compound; space group; method; result
cubic HfPdPtGa; #216; r²SCAN; "wavelength of the dip in reflectivity 580 nm; reflectance at the local minimum of the reflection spectrum 37 %"
orthorhombic Sr₂SnO₄; #64; r²SCAN; net magnetization 0.00 μ_B/atom